DFT results

[r2SCAN+U] CaLaCoNbO6 in Pc: cell volume V = 248.2 Å³, number of formula units Z = 2
[HSE06] Zr4N2SbS in P-6m2: cell volume V = 127.4 Å³, number of atoms in the cell = 8, volume per atom = 15.93 Å³
[r²SCAN] Sc2HfS4 in Cmmm: cell volume V = 276.2 Å³, number of formula units Z = 2
[LDA] BaNiBr6 in R-3m: cell volume V (hexagonal axes, 24 atoms) = 621.3 Å³
[PET-OMat-S (machine-learned potential)] K2AuH5 in I4mm: cell volume V = 285.7 Å³, number of atoms in the cell = 16
[PBEsol] TaV5C6 in C2/m: cell volume V (24 atoms) = 219.6 Å³, volume per atom = 9.150 Å³
[HISS] W7Ru in C2/m: cell volume V (Z = 2) = 247.0 Å³, volume per atom = 15.44 Å³
[r²SCAN] Sc2Pd3ZnSi4 in P-4m2: cell volume V = 159.5 Å³, number of formula units Z = 1